tetragonal CoCuTlCl₄ (I4̄) / r²SCAN+U+rVV10 / convex hull distance ΔE_hull: 77 meV/atom / mass density: 4.19 g/cm3 / formation energy per atom including spin-orbit coupling: -0.859 eV/atom
rhombohedral CdSrAsI (R3̄m) / r²SCAN+rVV10 / convex hull distance ΔE_hull: 18 meV/atom / cohesive energy per atom: 3.15 eV/atom / mass density: 5.18 g/cm3 / formation energy per atom including spin-orbit coupling: -1.193 eV/atom
VH2P3O10 (P21/c) / r²SCAN+U / convex hull distance ΔE_hull: 0.0 meV/atom / mass density: 2.72 g/cm3
HfSnO4 (I41/a) / r2SCAN / convex hull distance ΔE_hull: 88 meV/atom / cohesive energy per atom: 6.25 eV/atom / mass density: 8.83 g/cm3 / formation energy per atom including spin-orbit coupling: -2.741 eV/atom
monoclinic Th₂LiRb₃S₆ (C2/m) / r²SCAN+rVV10 / convex hull distance ΔE_hull: 21 meV/atom / cohesive energy per atom: 4.87 eV/atom / mass density: 4.46 g/cm3 / formation energy per atom including spin-orbit coupling: -1.931 eV/atom
tetragonal NiCuTl₂F₆ (P4/mmm) / r²SCAN+U / convex hull distance ΔE_hull: 22 meV/atom / mass density: 7.77 g/cm3 / formation energy per atom including spin-orbit coupling: -1.995 eV/atom
Cs2AgMnS4 (Fddd) / r²SCAN+rVV10 / convex hull distance ΔE_hull: 76 meV/atom / cohesive energy per atom: 3.45 eV/atom / mass density: 3.95 g/cm3
monoclinic GeS₂O₆ (P2₁/c) / r2SCAN / convex hull distance ΔE_hull: 32 meV/atom / cohesive energy per atom: 4.28 eV/atom / mass density: 3.29 g/cm3
La3(BO3)S3 (P-1) / r2SCAN / convex hull distance ΔE_hull: 0.0 meV/atom / cohesive energy per atom: 6.47 eV/atom / mass density: 4.94 g/cm3
Ce2O3 (Ia-3) / r²SCAN+U / convex hull distance ΔE_hull: 0.0 meV/atom / mass density: 6.16 g/cm3; vs experiment: density 6.2 g/cm³ (cubic, 298 K)
monoclinic RuLaO₄F (C2/m) / r2SCAN / convex hull distance ΔE_hull: 94 meV/atom / cohesive energy per atom: 5.45 eV/atom / mass density: 4.23 g/cm3
monoclinic Pd₂MgF₈ (C2/m) / r2SCAN / convex hull distance ΔE_hull: 79 meV/atom / cohesive energy per atom: 3.59 eV/atom / mass density: 4.77 g/cm3
C24H30Co2N4O16 (P-1) / r²SCAN+rVV10 / convex hull distance ΔE_hull: 143 meV/atom / cohesive energy per atom: 4.89 eV/atom / mass density: 1.83 g/cm3
Rb3Np2PuSe6 (C2/m) / r²SCAN+rVV10 / convex hull distance ΔE_hull: 0.0 meV/atom / cohesive energy per atom: 4.49 eV/atom / mass density: 6.27 g/cm3
Bi2RhS4Cl (C2/m) / r²SCAN+rVV10 / convex hull distance ΔE_hull: 36 meV/atom / cohesive energy per atom: 3.69 eV/atom / mass density: 6.42 g/cm3 / formation energy per atom including spin-orbit coupling: -0.551 eV/atom
β-yttrium fluorosulfide / r2SCAN / convex hull distance ΔE_hull: 40 meV/atom / cohesive energy per atom: 5.96 eV/atom / mass density: 3.92 g/cm3; vs experiment: density 3.97 g/cm³ (hexagonal β, X-ray density)
tetragonal Na₂HAt (P4/nmm) / r2SCAN / convex hull distance ΔE_hull: 20 meV/atom / mass density: 4.27 g/cm3 / formation energy per atom including spin-orbit coupling: -0.704 eV/atom
Ag3Pb2PaSe6 (C2/m) / r²SCAN+rVV10 / convex hull distance ΔE_hull: 5 meV/atom / cohesive energy per atom: 3.94 eV/atom / mass density: 8.05 g/cm3 / formation energy per atom including spin-orbit coupling: -0.677 eV/atom
monoclinic ZrCuI₆ (C2) / r²SCAN+rVV10 / convex hull distance ΔE_hull: 35 meV/atom / cohesive energy per atom: 3.05 eV/atom / mass density: 4.95 g/cm3 / formation energy per atom including spin-orbit coupling: -0.681 eV/atom
tetragonal RhSr₂N (P4/mmm) / r²SCAN+rVV10 / convex hull distance ΔE_hull: 37 meV/atom / cohesive energy per atom: 4.19 eV/atom / mass density: 4.53 g/cm3
Ba2V3O8(OH) (P21/m) / r²SCAN+U / convex hull distance ΔE_hull: 0.0 meV/atom / mass density: 4.63 g/cm3
KSrGeCl5 (C2/c) / r²SCAN+rVV10 / convex hull distance ΔE_hull: 102 meV/atom / cohesive energy per atom: 3.65 eV/atom / mass density: 2.53 g/cm3
MgBe2TeO6 (C2/c) / r2SCAN / convex hull distance ΔE_hull: 66 meV/atom / cohesive energy per atom: 5.06 eV/atom / mass density: 4.36 g/cm3 / formation energy per atom including spin-orbit coupling: -2.192 eV/atom
triclinic CoLaN₃ (P1̄) / r2SCAN / convex hull distance ΔE_hull: 36 meV/atom / cohesive energy per atom: 5.21 eV/atom / mass density: 5.17 g/cm3
type-I clathrate Ge₁₉P₄Br₄ / r2SCAN / convex hull distance ΔE_hull: 0.0 meV/atom / cohesive energy per atom: 3.63 eV/atom / mass density: 5.30 g/cm3
orthorhombic BaAsF₅ (Pbcm) / r2SCAN / convex hull distance ΔE_hull: 0.0 meV/atom / cohesive energy per atom: 4.42 eV/atom / mass density: 4.30 g/cm3
monoclinic ReK₄CsO₆ (C2/m) / r2SCAN / convex hull distance ΔE_hull: 15 meV/atom / cohesive energy per atom: 4.20 eV/atom / mass density: 4.46 g/cm3 / formation energy per atom including spin-orbit coupling: -1.808 eV/atom
orthorhombic KCs₃I₄ (Cmmm) / r²SCAN+rVV10 / convex hull distance ΔE_hull: 43 meV/atom / cohesive energy per atom: 2.87 eV/atom / mass density: 3.69 g/cm3 / formation energy per atom including spin-orbit coupling: -1.719 eV/atom
trigonal InYSe₃ (P3m1) / r²SCAN+rVV10 / convex hull distance ΔE_hull: 29 meV/atom / cohesive energy per atom: 4.42 eV/atom / mass density: 5.09 g/cm3
orthorhombic Sn₃MgBr₈ (C222) / r²SCAN+rVV10 / convex hull distance ΔE_hull: 58 meV/atom / cohesive energy per atom: 3.00 eV/atom / mass density: 4.23 g/cm3 / formation energy per atom including spin-orbit coupling: -0.983 eV/atom
monoclinic FeAg₃F₇ (Cm) / r²SCAN+U / convex hull distance ΔE_hull: 33 meV/atom / mass density: 5.65 g/cm3
PbGdAgS3 (C2/m) / r2SCAN / convex hull distance ΔE_hull: 21 meV/atom / cohesive energy per atom: 4.32 eV/atom / mass density: 6.70 g/cm3 / formation energy per atom including spin-orbit coupling: -1.174 eV/atom